DFT results

According to r2SCAN, Cu2ZnSiTe2Se2 [#42] (at 300 K) has a cubic-to-harmonic force ratio in percent at classical thermal displacements of 21, a percentage contribution of four-phonon processes to the scattering of heat-carrying phonons of 12 and a Wigner coherence term as a percentage of total κL of 2.
According to r2SCAN+U, Fe2MoO4 [C2/m] (at 600 K) has a single-grain lattice thermal conductivity κl (a axis, 100 nm grain) of 5.6 W m-1 K-1, a κL along b in a single 100 nm grain of 5.7 W m-1 K-1 and an intragrain lattice thermal conductivity along c for a grain size of 100 nm of 6.0 W m-1 K-1.
At the r2SCAN level, Sr2Ag3 [#71] shows a light transmittance τv of a 10 nm layer of 48 %, a hyperbolic bandwidth of 0.00 eV and an average interband dielectric loss factor ε″ over the 800–2500 nm band of 34.
According to r2SCAN, LiNdTi2O6 [#26] has a refractive index for light polarized along the a axis of 2.285, a n (E ∥ b) of 2.309 and a n (E ∥ c) of 2.216.
According to r2SCAN+U, BaV4O9 [P2/c] (at 600 K) has a v_median of heat carriers along the axis of largest κ of 2.2 km/s and a median relaxation time τ of the heat carriers in the direction of maximum thermal conductivity of 4.6 ps.
According to r2SCAN+U, InNpCl5 [C2/c] has a Vzz(In) of -1.83 ×10²¹ V/m², an EFG asymmetry parameter η at the In site of 0.43, a size of the In NMR quadrupolar coupling CQ of 34.1 MHz and a highest NQR transition frequency for In of 5.59 MHz.
At the r2SCAN level, Be3WMo2N6 [#185] shows a crystal density of 7.64 g/cm3, an energy relative to competing phases of -4 meV per atom and a cohesive energy Ec of 5.86 eV atom⁻¹.
According to r2SCAN+SOC, Li2Sb [P-62c] (remark: The undoped crystal's own electrons and holes change the coefficient by 10 μV/K or more up to 10²¹ per cm³ at 300 K, up to 10²¹ at 600 K and up to 10²¹ at 900 K, and the second set's often at heavier doping and lower temperature too. Those values, of which some even have their sign reversed, hang on the overlap, and on giving electrons and holes the same relaxation time. r2SCAN can close a real gap. HSE06 gives these bands no gap) has an intrinsic Seebeck coefficient along the a axis at room temperature of 37 uV/K, an intrinsic Seebeck coefficient along the a axis at 600 K of 71 uV/K, an intrinsic Seebeck coefficient along the a axis at 900 K of 97 uV/K, an undoped c-axis Seebeck coefficient at room temperature of 8 uV/K, an undoped c-axis Seebeck coefficient at 600 K of -2 uV/K and an undoped c-axis Seebeck coefficient at 900 K of -14 uV/K.